Computed values

Task: estimate the DFT-r2SCAN result for 2H-SiC (P6_3mc, hexagonal) (starting from the wurtzite structure).
Answer: energy relative to zinc blende 4.07 meV atom⁻¹